{"compound": "LuIBr", "space_group": "P21/m", "method": "rVV10", "volume of the conventional unit cell (Z = 2) [Å³]": 188.2, "volume per atom [Å³]": 31.36}
{"compound": "La3In2Ge4", "space_group": "C2/m", "method": "r2SCAN", "cell volume [Å³]": 455.2, "number of atoms in the cell": 18, "volume per atom [Å³]": 25.29}
{"compound": "Ta2Nb4As3P3", "space_group": "Cm", "method": "PET-OMAD-S (machine-learned potential)", "volume of the unit cell [Å³]": 392.3, "number of atoms in the cell": 24}
{"compound": "Ta4InC2P", "space_group": "P-6m2", "method": "r2SCAN", "cell volume V [Å³]": 116.5, "number of formula units Z": 1, "volume per atom [Å³]": 14.57}